Computed values

PBEsol+DMFT at 600 K gives CaMn7O12 in Im-3 (double counting: following, kelvin: 600) a relative DMFT spectral weight of the magnetic ions at the poorer gap edge (taken as 0 for no gap or a gap set by a wide band) of 0.0 % and a DMFT lasting moment m averaged over the Mn sites of 3.7 μB. PBEsol+DMFT at 600 K with a fixed double counting predicts that LaCo2 in P6/mmm (double counting: fixed, kelvin: 600) has a relative DMFT spectral weight of the magnetic ions at the poorer gap edge (taken as 0 for no gap or a gap set by a wide band) of 0.0 %. PBEsol+DMFT at 600 K with a fixed double counting gives antiperovskite Co3CuN a relative DMFT spectral weight of the magnetic ions at the poorer gap edge (taken as 0 for no gap or a gap set by a wide band) of 0.0 % and a DMFT lasting moment m averaged over the Co sites of 0.8 μB. PBEsol+DMFT at 600 K predicts that Mn5Ge3N8 in P-4 (double counting: following, kelvin: 600) has a relative DMFT spectral weight of the magnetic ions at the poorer gap edge (taken as 0 for no gap or a gap set by a wide band) of 0.0 %. PBEsol+DMFT at 600 K gives Mn3O4 (trimanganese tetraoxide) in I4_1/amd (double counting: following, kelvin: 600) a relative DMFT spectral weight of the magnetic ions at the poorer gap edge (taken as 0 for no gap or a gap set by a wide band) of 61 % and a DMFT lasting moment m averaged over the Mn sites of 4.2 μB. PBEsol+DMFT at 600 K with a fixed double counting predicts that MnInBi2 in I-42d (double counting: fixed, kelvin: 600) has a relative DMFT spectral weight of the magnetic ions at the poorer gap edge (taken as 0 for no gap or a gap set by a wide band) of 0.0 %. PBEsol+DMFT at 600 K gives Sr2MnGe2O6N in P-42_1m (double counting: following, kelvin: 600) a relative DMFT spectral weight of the magnetic ions at the poorer gap edge (taken as 0 for no gap or a gap set by a wide band) of 62 %. PBEsol+DMFT at 600 K with a fixed double counting gives VCrRh6 in Fm-3m (double counting: fixed, kelvin: 600) a relative DMFT spectral weight of the magnetic ions at the poorer gap edge (taken as 0 for no gap or a gap set by a wide band) of 0.0 %. PBEsol+DMFT at 600 K with a fixed double counting gives CaNi3 in R-3m (double counting: fixed, kelvin: 600) a relative DMFT spectral weight of the magnetic ions at the poorer gap edge (taken as 0 for no gap or a gap set by a wide band) of 0.0 %. PBEsol+DMFT at 600 K with a fixed double counting gives LiCaNi4 in F-43m (double counting: fixed, kelvin: 600) a relative DMFT spectral weight of the magnetic ions at the poorer gap edge (taken as 0 for no gap or a gap set by a wide band) of 0.0 %. PBEsol+DMFT at 300 K with a fixed double counting gives VO2 in Pbcn (double counting: fixed, kelvin: 300) a relative DMFT spectral weight of the magnetic ions at the poorer gap edge (taken as 0 for no gap or a gap set by a wide band) of 0.0 %. PBEsol+DMFT at 600 K predicts that Ti3O2F5 in Immm (double counting: following, kelvin: 600) has a relative DMFT spectral weight of the magnetic ions at the poorer gap edge (taken as 0 for no gap or a gap set by a wide band) of 0.0 %. PBEsol+DMFT at 600 K predicts that Sr4Fe2O7 in C2/m (double counting: following, kelvin: 600) has a relative DMFT spectral weight of the magnetic ions at the poorer gap edge (taken as 0 for no gap or a gap set by a wide band) of 44 %. PBEsol+DMFT at 600 K with a fixed double counting predicts that tetragonal Mn3Ga (double counting: fixed, kelvin: 600) has a relative DMFT spectral weight of the magnetic ions at the poorer gap edge (taken as 0 for no gap or a gap set by a wide band) of 0.0 %. PBEsol+DMFT at 600 K with a fixed double counting gives LaCoGe in P4/nmm (double counting: fixed, kelvin: 600) a relative DMFT spectral weight of the magnetic ions at the poorer gap edge (taken as 0 for no gap or a gap set by a wide band) of 0.0 %. PBEsol+DMFT at 600 K with a fixed double counting gives CoSn2 in I4/mcm (double counting: fixed, kelvin: 600) a relative DMFT spectral weight of the magnetic ions at the poorer gap edge (taken as 0 for no gap or a gap set by a wide band) of 0.0 %. PBEsol+DMFT at 600 K gives Ba2CoO3 in P-1 (double counting: following, kelvin: 600) a relative DMFT spectral weight of the magnetic ions at the poorer gap edge (taken as 0 for no gap or a gap set by a wide band) of 49 %. PBEsol+DMFT at 600 K with a fixed double counting predicts that CoNi in P4/nmm (double counting: fixed, kelvin: 600) has a relative DMFT spectral weight of the magnetic ions at the poorer gap edge (taken as 0 for no gap or a gap set by a wide band) of 0.0 %. PBEsol+DMFT at 600 K with a fixed double counting predicts that Fe5B in Cmcm (double counting: fixed, kelvin: 600) has a relative DMFT spectral weight of the magnetic ions at the poorer gap edge (taken as 0 for no gap or a gap set by a wide band) of 0.0 %. PBEsol+DMFT at 600 K with J = 1 eV gives Cr2O3 in R-3c (j: 1.0, double counting: following, kelvin: 600) a relative DMFT spectral weight of the magnetic ions at the poorer gap edge (taken as 0 for no gap or a gap set by a wide band) of 81 %. PBEsol+DMFT at 600 K with a fixed double counting predicts that CoRuP in Pnma (double counting: fixed, kelvin: 600) has a relative DMFT spectral weight of the magnetic ions at the poorer gap edge (taken as 0 for no gap or a gap set by a wide band) of 0.0 %. PBEsol+DMFT at 600 K with a fixed double counting predicts that filled skutterudite CaFe4P12 (double counting: fixed, kelvin: 600) has a relative DMFT spectral weight of the magnetic ions at the poorer gap edge (taken as 0 for no gap or a gap set by a wide band) of 0.0 %. PBEsol+DMFT at 600 K predicts that RbMnGa2O5 in Ama2 (double counting: following, kelvin: 600) has a relative DMFT spectral weight of the magnetic ions at the poorer gap edge (taken as 0 for no gap or a gap set by a wide band) of 17 % and a DMFT lasting moment m averaged over the Mn sites of 4.0 μB. PBEsol+DMFT at 600 K predicts that cubic perovskite strontium chromite in Pm-3m (double counting: following, kelvin: 600) has a relative DMFT spectral weight of the magnetic ions at the poorer gap edge (taken as 0 for no gap or a gap set by a wide band) of 0.0 %.